First-principles data

compound & symmetry & method & result \\
\hline
Ba₂PuZrO₆ & Fm3̄m, No. 225 & r2SCAN+U & nearest-neighbour Zr–O distance 2.10 Å; nearest-neighbour Pu–O distance 2.21 Å; nearest-neighbour Ba–O distance 3.05 Å \\
manganese metasilicate & Pbcn, No. 60 & r2SCAN+U & rms displacement of O along the a axis at 298 K 0.089 Å; b-axis RMS displacement of O at 298 K 0.113 Å; root mean square atomic displacement (O, ∥ c, 298 K) 0.093 Å \\
ZnMg3S4 & P-43m & HSE & V/N 25.2 A^3/atom \\
MgZrNi2Sb2 & I-42d & r²SCAN & V/N 18.7 A^3/atom \\